Calculated properties

In experiments on Kr (solid, Fm-3m) at ambient pressure, the exciton binding energy is 1.5 eV (Frenkel exciton, gap minus lowest exciton energy) and the refractive index is 1.346 (at 546.1 nm, solid at the triple point). Kr (P63/mmc) (at 1 GPa) was studied in HSE06+BSE, where its binding energy of the lowest direct exciton equals 1.437 eV, its energy of the lowest bright exciton equals 7.317 eV and its refractive index at 589 nm with excitons equals 1.564. Pd replacing Sb in permingeatite (Cu3SbSe4) (1/4 substitution) was studied in optB86b-vdW (remark: doubtful: it includes the strain energy of another functional's geometry), where its substitution energy equals 0.38 eV.